Crystal & Symmetry & Functional & Result \\
\hline
K$_{2}$Li$_{2}$PdO$_{4}$ & C2/m & r2SCAN & effective mass of holes at 3° to the a-axis 3.0 m0; hole effective mass along the b axis 6.1 m0; hole effective mass at 3° from the c* axis 10 m0 \\
Cs$_{2}$Au$_{2}$SnS$_{4}$ & Fddd & r2SCAN+rVV10 & hole effective mass along c 2.0 m0; a-axis hole effective mass 2.0 m0; hole effective mass along the b axis 4.0 m0 \\
KHgPdCl$_{6}$ & C2 & r2SCAN+rVV10 & valence-band hole effective mass at an angle of 9° to c 22 m0 \\
ZnFeVO$_{4}$ & C2/m & r2SCAN+U & hole effective mass m$_{h}$* at 3° from the (100) normal 1.2 m0; hole effective mass along the b axis 4.7 m0; valence-band hole effective mass at an angle of 3° to c 5.1 m0 \\
YMgScS$_{4}$ & Imma & r2SCAN & a-axis hole effective mass 0.95 m0; hole effective mass along c 1.2 m0; hole effective mass along the b axis 1.5 m0 \\
C$_{12}$H$_{8}$N$_{2}$O$_{6}$S & Pmn2$_{1}$ & r2SCAN+rVV10 & hole effective mass along c 9.2 m0; hole effective mass along the b axis 14 m0 \\
Cu$_{2}$MnCl$_{4}$ & Cmmm & r2SCAN+U & hole effective mass along c 1.1 m0; hole effective mass along the b axis 15 m0; a-axis hole effective mass 43 m0 \\
Rb$_{2}$BeO$_{2}$ & C2/m & r2SCAN & valence-band hole effective mass at an angle of 16° to c 4.1 m0; hole effective mass m$_{h}$* at 16° from the (100) normal 18 m0; hole effective mass along the b axis 26 m0 \\